First-principles data

According to r2SCAN+rVV10, C12H11N2O8V (P21/m) has an energy above the convex hull of 186 meV per atom, an atomization energy per atom of 5.21 eV/atom and a crystallographic density Dx of 1.81 g cm⁻³. According to r²SCAN, Zr3NiGa3 (C2/m) has a formation energy from the elements of -0.7 eV/atom. At the r²SCAN level, Ba3WO6 (P-1) shows an energy above the convex hull of 37 meV per atom, an atomization energy per atom of 6.02 eV/atom, a crystallographic density Dx of 6.61 g cm⁻³ and a ΔEf with SOC of -2.898 eV/atom. According to GGA-PBEsol, TiCr2SiC4 (P3m1) has an elastic stiffness constant C33 of 267.2 GPa, an elastic stiffness constant C44 of 58.41 GPa, a ν (Hill average) of 0.357, a speed of sound (longitudinal, polycrystalline) of 8.183 km s⁻¹, a transverse elastic wave velocity in the polycrystal of 3.862 km s⁻¹ and a Debye temperature ΘD from the average sound velocity of 587.0 K. At the r2SCAN+U level, InPuVCl6 (P-31c) shows an average volume of indium atoms by Bader partitioning of 33.1 Å^3, an average volume of plutonium atoms by Bader partitioning of 20.7 Å^3, an average volume of vanadium atoms by Bader partitioning of 11.5 Å^3 and an average volume of chlorine atoms by Bader partitioning of 33.4 Å^3. According to r2SCAN+U+rVV10, CsK2VCl6 (R3) has a formation energy from the elements of -1.9 eV/atom. At the r²SCAN level, CsNiH3 (P63/mmc) shows an absolute value of eQV_zz/h at the nickel nucleus of 9.75 MHz, a highest nuclear quadrupole resonance frequency of nickel of 4.88 MHz, an electric field gradient (EFG) Vzz at hydrogen nuclei of -0.50 ×10²¹ V/m², a H quadrupolar asymmetry parameter ηQ of 0.39, an absolute value of eQV_zz/h at the hydrogen nucleus of 0.035 MHz and a highest nuclear quadrupole resonance frequency of hydrogen of 0.029 MHz. According to vdW-DF-C09, Ti2TaMo3 (Cmmm) has a DOS near EF (about ±0.2 eV) of 1.473 states/eV per atom. According to r2SCAN+rVV10, Pd4Zn (R-3m) (remark: the magnetic order is undecided) has a largest local moment of 0.29 μB, a magnetic polarization J of 0.00 T, a magnitude of the spin polarisation P at the Fermi energy of 0.00 % and a FM stabilisation energy against the most favourable competing order of 0.0 meV per magnetic atom. According to PBEsol+D3, ZnSnSb2 (I-42d) has a wavenumber of the lowest-lying optical phonon at the Brillouin zone centre (negative if imaginary) of 38.65 1/cm. According to r²SCAN, Hf2FeGa (P4/mmm) has a volume-normalized absorption cross section of a small nanosphere in water (400–700 nm) of 10 μm²/μm³ and a volume-normalized absorption cross section of a small nanosphere in water (700–1350 nm) of 4.4 μm²/μm³. According to r²SCAN, Mg8IrPd2 (Immm) has an elastic constant C44 of 45.9 GPa, an elastic constant C55 of 46.6 GPa and an elastic constant C66 of 42.8 GPa.